r²SCAN+D3(BJ) predicts that CuF3 (copper(III) fluoride) in C2/m, no. 12 has a volume of 11.9 Å³ per atom. r²SCAN+rVV10 predicts that C9H6Cl4N4O2 in P-1, no. 2 has an electrons per atom (filled shells, C 2p) of 2.2, a band centre from the valence band top (filled shells, C 2p) of -6.36 eV, an electrons per atom (filled shells, H 1s) of 0.5, a band centre from the valence band top (filled shells, H 1s) of -7.93 eV, an electrons per atom (filled shells, O 2p) of 4.6 and a band centre from the valence band top (filled shells, O 2p) of -4.84 eV.